Formula & Theory & Remark & Result \\
\hline
cubic BAs(110)/tetragonal PdS(110) interface & r2SCAN+rVV10 & - & work of separation 1.35 J/m²; shortest distance across 1.85 Å; interface dipole -0.878 eV \\
I4/mcm Mo5Ge3(101) on C2/c Ta2O5(100) & r2SCAN+rVV10 & this method failed a lab check: work of separation & work of separation 1.60 J/m² \\
Im-3m W(100) on Pm-3n Nb3Ge(100) & r2SCAN+rVV10 & - & work of separation 5.67 J/m²; shortest distance across 2.73 Å; contact potential 0.509 eV \\
fcc Cu(111)/B2 TiRe(111) interface & r2SCAN+rVV10 & - & work of separation 3.68 J/m²; shortest distance across 2.37 Å; contact potential 0.507 eV \\
Immm CsS(011) on Pnma Ca2SiO4(010) & r2SCAN+rVV10 & - & work of separation 0.75 J/m²; shortest distance across 2.81 Å; interface dipole -1.14 eV \\
orthorhombic KO(110)/cubic Ag$_2$O(110) interface & r2SCAN+rVV10 & - & work of separation 1.00 J/m²; shortest distance across 2.16 Å; interface dipole -1.32 eV \\
tetragonal YSi$_2$(001)/cubic RbCl(100) interface & r2SCAN+rVV10 & this method failed a lab check: work of separation & work of separation 0.28 J/m² \\
cubic PtAl(100)/tetragonal AgInS$_2$(110) interface & r2SCAN+rVV10 & this method failed a lab check: work of separation & work of separation 1.30 J/m² \\
rhombohedral CaPdF$_6$(01$\bar{1}$2)/cubic SiGe(110) interface & r2SCAN+rVV10 & - & work of separation 3.44 J/m²; shortest distance across 1.59 Å; interface dipole 1.49 eV \\
orthorhombic RbO(001)/orthorhombic CaZrO$_3$(010) interface, lattice match 2 & r2SCAN+rVV10 & - & work of separation 0.197 J/m²; shortest distance across 3.08 Å; interface dipole -0.119 eV \\
hexagonal La(0001)/orthorhombic Sc$_2$S$_3$(001) interface & r2SCAN+rVV10 & this method failed a lab check: work of separation & work of separation 2.12 J/m² \\
A15 Nb$_3$Te(110)/cubic La$_2$Hf$_2$O$_7$(110) interface & r2SCAN+rVV10 & this method failed a lab check: work of separation & work of separation 1.47 J/m² \\
rock-salt NaI(100)/cubic SnTe(100) interface & r2SCAN+rVV10 & - & work of separation 0.398 J/m²; shortest distance across 3.28 Å; interface dipole -0.368 eV \\
tetragonal Si$_3$Ge(112) [diamond structure (110)]/cubic Cu$_3$NbSe$_4$(110) interface & r2SCAN+rVV10 & - & work of separation 1.04 J/m²; shortest distance across 2.29 Å; interface dipole 0.82 eV \\
C15 PrMg$_2$(110)/fcc Cu(111) interface, lattice match 2 & r2SCAN+rVV10 & - & work of separation 2.42 J/m²; shortest distance across 2.58 Å; contact potential -1.75 eV \\
α-Mg$_3$Sb$_2$(0001)/paraelectric BaAl$_2$O$_4$(0001) interface & r2SCAN+rVV10 & - & work of separation 1.71 J/m²; shortest distance across 2.09 Å; interface dipole 1.17 eV \\
orthorhombic Pd$_2$B(110)/rhombohedral Bi$_2$Se$_3$(0001) interface & r2SCAN+rVV10 & this method failed a lab check: work of separation & work of separation 0.919 J/m² \\
hexagonal Zr(0001)/cubic ZrB$_{12}$(100) interface, lattice match 2 & r2SCAN+rVV10 & - & work of separation 4.92 J/m²; shortest distance across 2.22 Å; contact potential -0.483 eV \\
Cr(110) on CaF2(111) (fluorite structure) & r2SCAN+rVV10 & this method failed a lab check: a work of adhesion's change between two substrates & work of separation 0.580 J/m²; work of adhesion (at most twice the metal's surface energy) 0.580 J/m²; contact angle 145 degrees \\
tetragonal Ta$_4$N$_5$(001)/cubic CdTe(110) interface & r2SCAN+rVV10 & this method failed a lab check: work of separation & work of separation 0.653 J/m² \\
zinc-blende ZnTe(110)/chalcopyrite CuInTe$_2$(110) interface & r2SCAN+rVV10 & - & work of separation 0.882 J/m²; shortest distance across 2.56 Å; interface dipole 0.00174 eV \\
W(110)/rock salt-structured VC(001) stack & r2SCAN+rVV10 & - & work of separation 4.37 J/m²; work of adhesion (at most twice the metal's surface energy) 4.37 J/m²; contact angle 83.2 degrees; spacing 1.47 Å \\
Au(111) on AlF3(10−10) (rhombohedral trifluoride structure) & r2SCAN+rVV10 & this method failed a lab check: a work of adhesion's change between two substrates & work of separation 0.20 J/m²; work of adhesion (at most twice the metal's surface energy) 0.20 J/m²; contact angle 147 degrees \\
tetragonal AlInP$_2$(112) [zincblende (110)]/orthorhombic InI(010) interface & r2SCAN+rVV10 & - & work of separation 0.50 J/m²; shortest distance across 2.64 Å; interface dipole 0.70 eV \\
tetragonal Co$_2$B(211)/cubic ScS(100) interface & r2SCAN+rVV10 & - & work of separation 2.16 J/m²; shortest distance across 2.44 Å; contact potential 2.16 eV \\
rhombohedral SrNiF$_6$(11$\bar{2}$0)/cubic KBr(100) interface, lattice match 2 & r2SCAN+rVV10 & - & work of separation 0.430 J/m²; shortest distance across 2.61 Å; interface dipole 1.61 eV \\
M'-GdTaO$_4$(001)/rhombohedral CaCN$_2$(01$\bar{1}$2) interface & r2SCAN+rVV10 & - & work of separation 1.09 J/m²; shortest distance across 2.31 Å; interface dipole 0.56 eV \\
rhombohedral CdCN$_2$(01$\bar{1}$2)/cubic SrTiO$_3$(100) interface & r2SCAN+rVV10 & - & work of separation 1.08 J/m²; shortest distance across 2.21 Å; interface dipole -0.486 eV \\
cubic SrTiO$_3$(110)/trigonal Cs$_2$PtC$_2$(10$\bar{1}$0) interface & r2SCAN+rVV10 & - & work of separation 0.402 J/m²; shortest distance across 2.89 Å; interface dipole 2.03 eV \\
hexagonal Pr(0001)/hexagonal HfB$_2$(0001) interface & r2SCAN+rVV10 & - & work of separation 4.58 J/m²; shortest distance across 2.73 Å; contact potential -2.85 eV \\
cubic MgAl$_2$O$_4$(110)/cubic InSb(110) interface & r2SCAN+rVV10 & - & work of separation 0.532 J/m²; shortest distance across 2.17 Å; interface dipole -0.0363 eV \\
P21/c ZnAs2(100) on R-3m NaInS2(10-14) & r2SCAN+rVV10 & - & work of separation 0.38 J/m²; shortest distance across 2.53 Å; interface dipole 0.45 eV \\